At the rVV10 level, MoReTe4 (P-6m2) shows a unit cell volume (Z = 1) of 162.1 Å³ and a volume per atom of 27.02 Å³.

At the DFT (PBE) level, WRe2 (P6/mmm) shows a unit cell volume (3 atoms) of 46.89 Å³ and a volume per atom of 15.63 Å³.

According to DFT (r2SCAN), Hf3Ti3CoTe2 (P-62m) has a unit cell volume (Z = 1) of 171.0 Å³.

According to DFT (PBEsol), GdIr2 (Fd-3m) has a unit cell volume (Z = 8) of 423.8 Å³.